DFT results

## Mn-Pd-Ni compound Mn2Pd3Ni3 [P-4m2, tetragonal]
LDA results
remark: another spin order may be lower
total magnetic moment: 8.86 μB/formula unit